Task: estimate the r²SCAN shifted to the HSE06 gap result for Bi₂Cu₂HfO₄S₂ (I4/mmm, #139).
Answer: long-wavelength limit of the optical refractive index n∞ 2.91, optical dielectric constant 8.46, index of refraction at 589 nm 3.25, long-wavelength Δn 0.026, optical birefringence at 589 nm 0.026 and absorption threshold for vertical transitions at α = 1 μm⁻¹ 1.80 eV

Q: What does r²SCAN+rVV10 shifted to the HSE06 gap give for DyErAg₂Te₄ (Cmm2, #35)?
A: The long-wavelength limit of the optical refractive index n∞ is 3.09, the optical dielectric constant is 9.54, the index of refraction at 589 nm is 3.76, the long-wavelength Δn is 0.087, the optical birefringence at 589 nm is 0.078 and the absorption threshold for vertical transitions at α = 1 μm⁻¹ is 1.92 eV.

Q: What does r²SCAN shifted to the HSE06 gap give for Sr2TiS8O28 (P21/c)?
A: The long-wavelength limit of the optical refractive index n∞ is 1.62, the optical dielectric constant is 2.63, the index of refraction at 589 nm is 1.64, the long-wavelength Δn is 0.024, the optical birefringence at 589 nm is 0.029 and the constringence is 36.

Task: estimate the r²SCAN+rVV10 shifted to the HSE06 gap result for FrAgS (Cmcm, #63).
Answer: long-wavelength limit of the optical refractive index n∞ 2.09, optical dielectric constant 4.39, index of refraction at 589 nm 2.19, long-wavelength Δn 0.207, optical birefringence at 589 nm 0.248 and constringence 14

Task: estimate the r²SCAN shifted to the HSE06 gap result for Na₂AlRh₂O₆ (C2/m, #12).
Answer: long-wavelength limit of the optical refractive index n∞ 2.31, optical dielectric constant 5.35, index of refraction at 589 nm 2.28, long-wavelength Δn 0.666, optical birefringence at 589 nm 1.230 and absorption threshold for vertical transitions at α = 1 μm⁻¹ 1.99 eV

Q: What does r²SCAN+rVV10 shifted to the HSE06 gap give for Er7FeI12 (R-3)?
A: The long-wavelength limit of the optical refractive index n∞ is 2.74, the optical dielectric constant is 7.51, the index of refraction at 589 nm is 2.81, the long-wavelength Δn is 0.232, the optical birefringence at 589 nm is 0.195 and the absorption threshold for vertical transitions at α = 1 μm⁻¹ is 0.59 eV.

Task: estimate the r²SCAN+U+rVV10 shifted to the HSE06 gap result for KTiBr₄ (P-1, #2).
Answer: long-wavelength limit of the optical refractive index n∞ 1.89, optical dielectric constant 3.57, index of refraction at 589 nm 1.96, long-wavelength Δn 0.159, optical birefringence at 589 nm 0.205 and constringence 15

Task: estimate the r²SCAN shifted to the HSE06 gap result for Cs₈Ga₁₁Cl (R-3c, #167).
Answer: long-wavelength limit of the optical refractive index n∞ 3.19, optical dielectric constant 10.2, index of refraction at 589 nm 4.28, long-wavelength Δn 0.039, optical birefringence at 589 nm 0.915 and absorption threshold for vertical transitions at α = 1 μm⁻¹ 1.36 eV

Task: estimate the r²SCAN+rVV10 shifted to the HSE06 gap result for Cs2PbCu2Br6 (C2/m).
Answer: long-wavelength limit of the optical refractive index n∞ 1.98, optical dielectric constant 3.91, index of refraction at 589 nm 2.08, long-wavelength Δn 0.073, optical birefringence at 589 nm 0.096 and constringence 11

Task: estimate the r²SCAN shifted to the HSE06 gap result for α-SrCN2 (Pnma).
Answer: long-wavelength limit of the optical refractive index n∞ 1.79, optical dielectric constant 3.22, index of refraction at 589 nm 1.83, long-wavelength Δn 0.389, optical birefringence at 589 nm 0.423 and constringence 34

Q: What does r²SCAN+rVV10 shifted to the HSE06 gap give for C8H8Ag2CoN6O11 (P-1)?
A: The long-wavelength limit of the optical refractive index n∞ is 1.76, the optical dielectric constant is 3.09, the index of refraction at 589 nm is 1.79, the long-wavelength Δn is 0.209, the optical birefringence at 589 nm is 0.224 and the constringence is 32.

Task: estimate the r²SCAN+rVV10 shifted to the HSE06 gap result for Ag₂TeCl₆ (R-3, #148).
Answer: long-wavelength limit of the optical refractive index n∞ 2.20, optical dielectric constant 4.85, index of refraction at 589 nm 2.33, long-wavelength Δn 0.095, optical birefringence at 589 nm 0.117 and constringence 11

Q: What does r²SCAN shifted to the HSE06 gap give for YVIr2Sb2 (Pmn21)?
A: The long-wavelength limit of the optical refractive index n∞ is 4.04, the optical dielectric constant is 16.3, the index of refraction at 589 nm is 5.52, the long-wavelength Δn is 0.083, the optical birefringence at 589 nm is 0.465 and the absorption threshold for vertical transitions at α = 1 μm⁻¹ is 1.75 eV.

Task: estimate the r²SCAN+U shifted to the HSE06 gap result for Mn₂(SO₃)(OH)₂ (Pnma, #62).
Answer: long-wavelength limit of the optical refractive index n∞ 1.75, optical dielectric constant 3.06, index of refraction at 589 nm 1.77, long-wavelength Δn 0.043, optical birefringence at 589 nm 0.043 and constringence 44

Q: What does r²SCAN+rVV10 shifted to the HSE06 gap give for BiSbBr₆ (C2, #5)?
A: The long-wavelength limit of the optical refractive index n∞ is 2.34, the optical dielectric constant is 5.49, the index of refraction at 589 nm is 2.52, the long-wavelength Δn is 0.050, the optical birefringence at 589 nm is 0.063 and the constringence is 9.5.

Q: What does r²SCAN+rVV10 shifted to the HSE06 gap give for C₆H₆MnN₄S₂ (P2₁/c, #14)?
A: The long-wavelength limit of the optical refractive index n∞ is 1.77, the optical dielectric constant is 3.13, the index of refraction at 589 nm is 1.81, the long-wavelength Δn is 0.245, the optical birefringence at 589 nm is 0.268 and the constringence is 28.